formula  symmetry  case  method  C44 [GPa]  isotropic Poisson ratio (VRH)  isotropic aggregate VP [km s⁻¹]  polycrystalline shear wave velocity [km s⁻¹]  Debye temperature from elastic constants [K]
RhNi2Co3  P4/mmm  -  MACE-MPA-0 (machine-learned potential)  146.7  0.272  6.248  3.497  511.7
CdZn5S5Se  P3m1  -  PET-OMAD-S (machine-learned potential)  24.13  0.319  4.887  2.520  306.4
PtPd2Cu  P4/mmm  -  PET-MAD-S 1.6 (machine-learned potential)  86.60  0.353  4.437  2.115  292.4
ZrMnIrGe  F-43m  -  HISS  126.7  0.272  5.713  3.196  432.2
MgPb4S5  R-3m  -  MACE-MPA-0 (machine-learned potential)  37.17  0.304  3.574  1.895  214.9
Zr2MnRh  P4/mmm  -  MACE-MPA-0 (machine-learned potential)  41.43  0.327  4.989  2.528  328.5
MgTiTe2  P63/mmc  -  DFT-PBEsol  45.05  0.275  4.419  2.462  286.2
TiNbSb  I4mm  -  PET-OMat-S (machine-learned potential)  70.31  0.279  5.384  2.983  372.2
SnPb2Si13  P-42m  lattice fixed to that of SnGe2Si13  DFT (r2SCAN)  63.51  0.294  6.373  3.443  413.5
Cu2ZnTiS4  I-4  -  PET-MAD-S 1.6 (machine-learned potential)  30.86  0.377  5.233  2.324  293.4
SrGa2As2  P63/mmc  -  PET-OMat-S (machine-learned potential)  37.52  0.206  4.409  2.684  300.9
LuFeNO  P4/mmm  -  PET-OMat-S (machine-learned potential)  79.70  0.248  5.653  3.271  469.1
Zr4CrS4  I4/m  -  MACE-MPA-0 (machine-learned potential)  44.69  0.342  5.275  2.587  323.3
Pb4CaTe5  R-3m  -  SevenNet-l3i5 (machine-learned potential)  30.46  0.265  2.971  1.680  169.8
Ba2AuCuAs2  P-6m2  -  PET-MAD-S 1.6 (machine-learned potential)  28.77  0.264  3.636  2.060  229.0
Ti5Pt3  P-4m2  -  EAM (force field)  19.31  0.399  4.394  1.802  237.3